First-principles data

1. andalusite (Al2SiO5), oxygen-site vacancy (V_{O}), 4g (0.08, 0.14, 0): DD-RSH-CAM (remark: further charges may be stable) trap level E_t − E_v (0/2+) 5.24 eV, trap depth E_c − E_t (0/2+) 4.16 eV
2. orthorhombic Mg2SnGeN4 [Pmn2_1], hydrogen in an interstitial position (H_{i}): HSE trap level E_t − E_v (0/1+) 2.70 eV, donor ionization energy (0/1+) 0.03 eV
3. yavapaiite-type BaGe(PO4)2, antimony replacing germanium (Sb_{Ge}): DD-RSH-CAM trap level E_t − E_v (1-/1+) 5.90 eV, trap depth E_c − E_t (1-/1+) 3.20 eV
4. pyrochlore La2Hf2O7 [Fd-3m], lanthanum self-interstitial (La_{i}): r2SCAN with HSE06 band edges (remark: further charges may be stable) trap level E_t − E_v (2+/3+) 4.62 eV, trap depth E_c − E_t (2+/3+) 1.36 eV
5. Pb5ZrTi4O15 [Cmm2], Eu on Pb's site, site 4e at 0 0.2 -0.01: HSE trap level E_t − E_v (0/1+) 2.10 eV, donor ionization energy (0/1+) 1.11 eV
6. orthorhombic Sr2BN2F [Pnma], antisite boron on the nitrogen sublattice (B_{N}), 4c site (0.32, 0.25, 0.73): r2SCAN with HSE06 band edges trap level E_t − E_v (1+/2+) 0.57 eV, trap depth E_c − E_t (1+/2+) 3.17 eV, trap level E_t − E_v (0/1+) 0.64 eV, donor ionization energy (0/1+) 3.10 eV, trap level E_t − E_v (2-/1-) 3.14 eV, trap depth E_c − E_t (2-/1-) 0.60 eV
7. alpha-Al2O3, magnesium-hydrogen pair (Mg_{Al}–H_{i}): HSE trap level E_t − E_v (0/2+) 0.41 eV, trap depth E_c − E_t (0/2+) 7.70 eV, trap level E_t − E_v (2-/0) 6.02 eV, trap depth E_c − E_t (2-/0) 2.08 eV
8. Nd10S19 [P42/n], Cl on S's site, site 2a at 0.25 0.25 0.25: r2SCAN with HSE06 band edges (remark: 4f levels left out) trap level E_t − E_v (0/1+) 1.17 eV, donor ionization energy (0/1+) 0.02 eV